Compound, Space group, Method, Result
B2 cesium fluoride, -, r²SCAN+rVV10, volume of the unit cell 46.52 Å³; number of formula units Z 1
VTa8, #139, PET-OMat-S (machine-learned potential), cell volume 320.3 Å³; number of atoms in the cell 18; volume per atom 17.80 Å³
Cd2SnPbPAs3, #1, SCAN+rVV10, unit-cell volume 223.4 Å³; number of atoms in the cell 8
ZnSnCTe, #160, MACE-MPA-0 (machine-learned potential), "unit cell volume (hexagonal axes, Z = 3) 258.9 Å³"
Cu2CdSiS4, Pmn21, r²SCAN+rVV10, unit cell volume 301.6 Å³; number of atoms in the cell 16
Ga4TeSe2S, #8, rev-vdW-DF2, unit cell volume 386.4 Å³; number of formula units Z 2
MgGeN2 (magnesium germanium nitride), #160, PBE, "unit cell volume (hexagonal axes, 12 atoms) 147.9 Å³; volume per atom 12.33 Å³"
Sn2VO3(BO3), P-1, r²SCAN+rVV10, conventional cell volume 944.0 Å³; number of formula units Z 8